Calculated properties

| Formula | Space group | Case | Method | Remark | Result |
|---|---|---|---|---|---|
| CaPt₄In₆ | P6̄m2 | - | r2SCAN | - | volume-normalized absorption cross section of a small nanosphere in water (400–700 nm) 23 μm²/μm³; volume-normalized absorption cross section of a small nanosphere in water (700–1350 nm) 3.4 μm²/μm³ |
| Zr₃TaSe₈ | R3̄m | - | rVV10 | - | mean atomic volume 25.7 Å³ per atom |
| HfTiSnPtSe8 | P2/m | - | sX-LDA | - | DOS within ~0.4 eV of E_F 0.179 states/eV per atom |
| BaSnO₃ (100) (Pm3̄m)/SrZrO₃ (100) (Pm3̄m) | - | - | r2SCAN+rVV10 | - | ideal work of separation (W_sep) 3.18 J m-2; shortest nearest-neighbour distance across the interface 2.00 angstrom; interfacial dipole 0.954 eV |
| Sc₂IrO₆ | P3̄1m | - | r2SCANh | - | calculated E_g^dir 1.03 eV; mass density 6.29 g/cc; decomposition energy (negative if stable) 173 meV atom⁻¹ |
| KCeCdSe₃ | Cmcm | - | r2SCAN+rVV10 | - | net spin moment 0.00 μ_B/atom |
| P4/mmm FePd(100) on F-43m ZnS(110) | - | - | r2SCAN+rVV10 | - | shortest nearest-neighbour distance across the interface 2.29 angstrom; interfacial dipole -0.683 eV |
| Al₅As₃Se₃ | Pmm2 | at a pressure of 1.5 GPa | SevenNet-0 (machine-learned potential) | - | mean atomic volume 23.9 Å³ per atom |
| La₂RuPN | P4/nmm | - | r2SCAN | - | interband part of Im ε(ω) at a photon energy of 3 eV 8.2; interband part of Im ε(ω) at a photon energy of 5 eV 10 |
| KLiCeBr5 | C2/c | - | r2SCAN+U | - | formation energy relative to the convex hull 43 meV atom⁻¹; mass density 3.36 g/cc |
| CsCl-type RuGa | - | - | r2SCAN | - | plasma energy ħω_p 7.6 eV; rms Fermi velocity √⟨v_F²⟩ 0.58 ×10⁶ m/s; N(E_F) for both spins 0.88 per eV per atom; λ 0.50; λ_tr 0.57; energy below which phonons contribute 50% of the transport coupling constant λ_tr 15 meV |
| BiCu₂O₄ | I4₁/a | - | PBEsol | - | heat of formation -0.86 eV per atom |
| CsIn(TeO₃)BrCl | P1̄ | - | HSE06 | - | mean atomic volume 26.5 Å³ per atom |
| Co₂RuIr₂ | P3̄m1 | - | r2SCAN with spin–orbit coupling | - | magneto-crystalline anisotropy energy density K_MCA 1.50 MJ/m³; magnetic anisotropy energy (MAE) 0.30 meV per magnetic atom |
| Ba₃Au₄Zn₂ | C2/m | - | r2SCAN | metallic, and in good metals electrons carry most of the heat | B/G 3.25; v_l 2.70 km s⁻¹; transverse acoustic velocity 1.26 km s⁻¹; mean acoustic wave velocity 1.42 km s⁻¹; characteristic Debye temperature Θ 139 K; minimum lattice thermal conductivity 0.31 W/mK |
| ordered Mg₀.₅Zn₀.₅Se₀.₅S₀.₅ | P3m1 | F_Se center, under the most favorable growth conditions for the defect | r2SCAN with HSE06 band edges | further charges may be stable | formation energy (charge +1, Fermi level at VBM) -1.21 eV; formation energy (charge -1, Fermi level at VBM) 4.29 eV |
| Cs2Ag(CO3)2 | C2/m | - | r2SCAN shifted to the HSE06 gap | - | long-wavelength refractive index 2.44; optical dielectric constant 5.97; static electronic birefringence 1.889; birefringence at 589 nm 0.657; direct absorption onset at α = 1 μm⁻¹ 1.82 eV; calculated onset–gap separation (E_onset − E_gap) 0.00 eV |
| TiPdSb | Pnma | - | r2SCAN | - | DOS(E_F) (with SOC) 0.39 per eV per atom |
| LiY(CN₂)₂ | Pbcn | conduction-band electrons | r2SCAN with spin–orbit coupling | - | Seebeck coefficient at 300 K and a carrier concentration of 1e+18 cm⁻³ -642 μV K⁻¹; Seebeck coefficient at 300 K and a carrier concentration of 1e+19 cm⁻³ -445 μV K⁻¹; Seebeck coefficient at 300 K and a carrier concentration of 1e+20 cm⁻³ -256 μV K⁻¹; Seebeck coefficient at 300 K and a carrier concentration of 1e+21 cm⁻³ -113 μV K⁻¹ |
| Be₃ZnGe₄As₈ | P4̄ | - | r2SCAN | - | ε_misfit on Si(001) (best match with symmetry retained) 0.4 %; minimum matching area on Si(001) within 2% lattice mismatch 30 Å²; epitaxial strain on Si(001) (best simple symmetry-preserving lattice match) 0.4 %; misfit strain for the best simple lattice match to Si(001) 0.4 % |
| Co₈NiSi₄B₂ | I4̄2m | - | r2SCAN | - | K_0 230 GPa |
| HfTe | P4/nmm | - | r2SCAN+rVV10 | - | mean atomic volume 24.7 Å³ per atom |
| AlNb(PO₄)₂(SO₄) | Cc | - | r2SCAN | - | heat of formation -2.43 eV per atom |
| Se | C2221 | - | r2SCAN+rVV10 and r2SCAN | - | elastic modulus c11 40.1 GPa; elastic modulus c12 2.8 GPa; elastic modulus c13 -0.3 GPa; elastic modulus c22 18.8 GPa; elastic modulus c23 17.9 GPa; elastic modulus c33 25.8 GPa |